Simulation summary

compound; space group; method; result
Hf-Pd-Zn compound Hf5PdZn4; No. 123; DFT (r2SCAN); "Hf-5d N(EF) per eV per Hf atom 0.63; Pd-4d N(EF) per eV per Pd atom 0.36; Zn-3d N(EF) per eV per Zn atom 0.009"
BaNi2Bi2; C2/m; DFT (r2SCAN); "Ba-5d N(EF) per eV per Ba atom 0.52; Ni-3d N(EF) per eV per Ni atom 0.87; Bi-6s N(EF) per eV per Bi atom 0.027; Bi-6p N(EF) per eV per Bi atom 0.53"
Ca-Ag-Sn compound CaAg4Sn12; No. 204; DFT (r2SCAN); "Ca-3d N(EF) per eV per Ca atom 0.19; Ag-4d N(EF) per eV per Ag atom 0.044; Sn-5s N(EF) per eV per Sn atom 0.054; Sn-5p N(EF) per eV per Sn atom 0.47"
Pt12Zn3Ge; P4/mmm; DFT (r2SCAN); "Pt-5d N(EF) per eV per Pt atom 0.88; Zn-3d N(EF) per eV per Zn atom 0.017; Ge-4s N(EF) per eV per Ge atom 0.093; Ge-4p N(EF) per eV per Ge atom 0.17"